* F-43m GaAs(110) on Fd-3m Si(110): r2SCAN+rVV10 valence band offset (film relative to the substrate) 0.08 eV; vs measured: the interface of Si with GaAs: valence band offset = 0.05 eV (in size, (110) face, amorphous Si on GaAs(110), photoemission)
* Fe2CoPtNi2 (P4mm, #99), -0.8% equibiaxial strain in (110): hybrid DFT (HSE06) (remark: doubtful: it relaxed to a cell whose proportions differ from the given one's by over 8%) density of electronic states g(E) within roughly 0.2 eV on either side of the Fermi level 0.318 states/eV per atom, DOS spin polarization near EF -31.73 %, maximum spin magnetic moment on a single atom 3.456 μ_B, mean in-plane stress (negative in compression) 2.077 GPa
* LaMnCuP2 (I-4m2, #119): DFT (r2SCAN) magnitude of the Mn quadrupole coupling constant 7.08 MHz, highest pure quadrupole resonance frequency of manganese 2.12 MHz, electric field gradient (EFG) Vzz at copper nuclei 1.08 ×10²¹ V/m², EFG asymmetry parameter η at the Cu site 0.05, magnitude of the Cu quadrupole coupling constant 5.76 MHz, highest pure quadrupole resonance frequency of copper 2.88 MHz
* BeNiCr2O5 (Pbam, #55): DFT (r2SCAN) modulus of rigidity 89 GPa, E 234 GPa
* Sr3MoN4 (Pbca): DFT (r2SCAN) E_hull 0.0 meV atom⁻¹, cohesive energy (E_coh) 4.89 eV atom⁻¹, density 4.67 g/cm³
* CdAu2Al (P4/mmm, #123): SCAN+rVV10 volume per atom 16.8 A^3/atom
* YMnGaO5 (Pbam, #55): r2SCAN+U and HSE06 electronic dielectric constant 4.70, ionic permittivity 8.50, index of refraction 2.17, birefringence 0.235, reflectivity below the band gap 0.136, electronic part of the polarisability (αel) 11.5 Å³ per formula unit
* Sr2Ag5Ga2 (P4/mmm, #123): DFT (r2SCAN) reflectivity at 450 nm 61 %, reflectivity at 550 nm 63 %, reflectivity at 633 nm 60 %, reflectivity at 650 nm 59 %